DFT results

monoclinic La4CoC (#10) was studied in r²SCAN+rVV10, where its electrons per atom (filled shells, C 2p) equals 3.0 and its band centre from the Fermi level (filled shells, C 2p) equals -2.03 eV.
Within r²SCAN+rVV10, triclinic C17H20O3 (#2) is found to have an electrons per atom (filled shells, C 2p) of 2.8, a band centre from the valence band top (filled shells, C 2p) of -4.18 eV, an electrons per atom (filled shells, H 1s) of 0.7, a band centre from the valence band top (filled shells, H 1s) of -4.73 eV, an electrons per atom (filled shells, O 2p) of 4.4 and a band centre from the valence band top (filled shells, O 2p) of -3.51 eV.
La2PtCu (P21/m) was studied in DFT-r2SCAN, where its electrons per atom (filled shells, La 5d) equals 2.2, its band centre from the Fermi level (filled shells, La 5d) equals -2.18 eV, its electrons per atom (filled shells, La 4f) equals 0.2, its band centre from the Fermi level (filled shells, La 4f) equals -2.13 eV, its electrons per atom (filled shells, Pt 5d) equals 8.9 and its band centre from the Fermi level (filled shells, Pt 5d) equals -3.54 eV.
Within r²SCAN+U, monoclinic NaBaCr2F9 (#14) is found to have an electrons per atom (filled shells, Ba 5p) of 6.0, a band centre from the valence band top (filled shells, Ba 5p) of -10.20 eV, an electrons per atom (filled shells, Cr 3d) of 3.9, a band centre from the valence band top (filled shells, Cr 3d) of -2.10 eV, an electrons per atom (filled shells, F 2p) of 5.7 and a band centre from the valence band top (filled shells, F 2p) of -3.63 eV.